tetragonal CaLa₂Te₄ in I4̄2d, gap: HSE06, wavelength: 589, thickness: 500 by an independent-particle absorption spectrum (r2SCAN, shifted to HSE06's gap) => computed absorption onset offset E_onset − Eg 0.22 eV, refractive index at 589 nm 3.69, birefringence at 589 nm 0.052
tetragonal CuHg₂AlS₄ in I4̄, gap: HSE06, wavelength: 589, thickness: 500 by an independent-particle absorption spectrum (r2SCAN, shifted to HSE06's gap) => computed absorption onset offset E_onset − Eg 0.02 eV, refractive index at 589 nm 2.85, birefringence at 589 nm 0.085
orthorhombic KNaAuSb in Pmmn by an independent-particle absorption spectrum (r2SCAN+rVV10, shifted to HSE06's gap) => computed absorption onset offset E_onset − Eg 0.36 eV, birefringence at 589 nm 2.204, refractive index at 589 nm 4.13
cubic TiPo₃O₈ in Ia3̄, gap: HSE06, wavelength: 589, thickness: 500 by an independent-particle absorption spectrum (r2SCAN, shifted to HSE06's gap) => computed absorption onset offset E_onset − Eg 0.05 eV, refractive index at 589 nm 2.46, birefringence at 589 nm 0.000